Calculated properties

| compound | symmetry | functional | remark | result |
|---|---|---|---|---|
| monoclinic silver carbonate | - | r²SCAN+D4 | - | magnetic moment 0.00 μB per formula unit |
| Ti2ZrHfAs2 | I4mm | r²SCAN | - | total spin moment 0.00 μB per formula unit |
| GdIr3Pt2 | P6/mmm | DFT-LDA | another spin order may be lower | total magnetic moment 6.87 μB/formula unit |
| HfScN | R3m | DFT-LDA | - | magnetic moment per formula unit 0.00 μB |
| IrRh5Se8 | P2 | r²SCAN | - | total magnetic moment per formula unit 0.00 μ_B |
| CrCu2Cs2Te4 | C2/m | GGA-PBEsol | - | net moment per formula unit 2.79 μB |
| barium iron tantalate | P4/mmm | r²SCAN | other calculations of this phase find no net moment | magnetic moment 4.72 μB per formula unit |
| NiFe2W | I4/mmm | DFT-LDA | another spin order may be lower | net magnetic moment 2.87 μB/formula unit |
| Cu6BaAs2 | P4/mmm | r²SCAN | - | magnetic moment 0.00 μB/formula unit |
| cesium uranate | I4/mmm | r²SCAN+U | - | magnetic moment 0.00 μB per formula unit |
| Sr5N3 | Cmcm | r²SCAN+rVV10 | the magnetic order is undecided | magnetic moment 0.75 μB/formula unit |
| MnYTe4 | P4/nmm | r²SCAN+rVV10 | - | total spin moment 0.00 μB/formula unit |